Computed values

| formula | space group | method | result |
|---|---|---|---|
| Ag3AsS4 | Pmn21, #31 | PET-MAD-S 1.6 (machine-learned potential) | unit cell volume (16 atoms) 356.7 Å³ |
| cubic NaO3Ta | - | DFT-LDA | unit cell volume 60.00 Å³; number of atoms in the cell 5; volume per atom 12.00 Å³ |
| AuZn2 | I4/mmm, #139 | BLYP | unit cell volume (Z = 2) 97.81 Å³; volume per atom 16.30 Å³ |
| Pd2S | Cmcm, #63 | r2SCAN meta-GGA | unit cell volume 217.7 Å³; number of formula units Z 4; volume per atom 18.14 Å³ |
| GeTe2 | I4/mcm, #140 | DFT-LDA | unit cell volume 324.7 Å³; number of atoms in the cell 12 |
| GeTe | F-43m, #216 | optB88-vdW | unit cell volume 315.0 Å³; number of formula units Z 4 |
| EuPO4 | P21/c | HSEsol | unit cell volume 276.2 Å³; number of atoms in the cell 24 |
| Fe2PtAgNi4 | P4/mmm | MACE-MPA-0 (machine-learned potential) | unit cell volume 101.7 Å³; number of atoms in the cell 8; volume per atom 12.72 Å³ |
| FeNi | Pm-3m, #221 | PET-OMat-S (machine-learned potential) | unit cell volume 22.89 Å³; number of atoms in the cell 2; volume per atom 11.45 Å³ |
| Bi4SeS5 | Pm | r2SCAN+D4 | unit cell volume 268.8 Å³; number of formula units Z 1; volume per atom 26.88 Å³ |
| GeSi | P-4m2, #115 | PET-OMat-S (machine-learned potential) | unit cell volume 175.7 Å³; number of formula units Z 4 |
| O6SnSr2Ti | I4/m, #87 | revM06 | unit cell volume (20 atoms) 251.0 Å³ |
| TaNbSi2 | R-3m | GGA-PBEsol | unit cell volume (hexagonal axes) 199.5 Å³; number of atoms in the cell 12 |
| Ca10N4SSe3 | P1, #1 | HSE06 hybrid DFT | unit cell volume 388.6 Å³; number of atoms in the cell 18 |
| AlIn2MgSr2 | P1, #1 | GGA-PBEsol | unit cell volume (Z = 1) 167.8 Å³; volume per atom 27.96 Å³ |
| PtSSn | P213, #198 | HSE06 hybrid DFT | unit cell volume 230.3 Å³; number of atoms in the cell 12 |
| Hg2Zn4SeTe5 | P3m1 | GGA-PBEsol | unit cell volume (Z = 1) 349.6 Å³ |
| Ge3Se4 | C2/m | r2SCAN meta-GGA | unit cell volume 321.6 Å³; number of atoms in the cell 14 |
| Hf3O8Zr | Pm, #6 | r2SCAN meta-GGA | unit cell volume 118.3 Å³; number of formula units Z 1; volume per atom 9.861 Å³ |
| BaGaBi | P3m1 | r2SCAN meta-GGA | unit cell volume 102.2 Å³; number of atoms in the cell 3 |
| trigonal Te | P3121 | GGA-PBE | unit cell volume 105.4 Å³; number of atoms in the cell 3 |
| N4NbTa2Ti | R3m, #160 | r2SCAN meta-GGA | unit cell volume (hexagonal axes, 24 atoms) 249.3 Å³ |
| F8Li2PuU | I-4, #82 | r2SCAN+U | unit cell volume (24 atoms) 322.8 Å³; volume per atom 13.45 Å³ |
| CHfSbTi | P63mc, #186 | r2SCAN meta-GGA | unit cell volume 129.1 Å³; number of formula units Z 2 |
| Ag2BeS4Sn | I-42m, #121 | r2SCAN meta-GGA | unit cell volume 338.1 Å³; number of formula units Z 2 |
| CoCu2Zr | Fmmm, #69 | r2SCAN meta-GGA | unit cell volume (Z = 4) 215.1 Å³ |
| zinc-blende CdSe | F-43m, #216 | GGA-PBE | unit cell volume (Z = 4) 238.6 Å³ |
| Mo3O7F2 | Cmcm | r2SCAN meta-GGA | unit cell volume (48 atoms) 675.4 Å³ |
| BrNaO3 | P213, #198 | HSEsol | unit cell volume 291.6 Å³; number of formula units Z 4 |
| La4N6O5Si4 | P213, #198 | r2SCAN meta-GGA | unit cell volume (76 atoms) 1125 Å³ |
| Ag | Im-3m, #229 | HSE06 hybrid DFT | unit cell volume (2 atoms) 35.88 Å³ |
| LiPrPtSn | F-43m, #216 | r2SCAN meta-GGA | unit cell volume (16 atoms) 325.3 Å³ |